K3PuI6 in P21/c; r2SCAN+U; centre of gravity of the occupied I 5p states with respect to the top of the valence band -1.18 eV
Li5CeTe4 in Immm; r2SCAN+rVV10; centre of gravity of the occupied Te 5p states with respect to the top of the valence band -2.35 eV
CoGa2Br6Cl2 in C2/m; r2SCAN+U+rVV10; centre of gravity of the occupied Br 4p states with respect to the top of the valence band -1.47 eV; chlorine 3p occupation number per atom 5.4; centre of gravity of the occupied Cl 3p states with respect to the top of the valence band -2.33 eV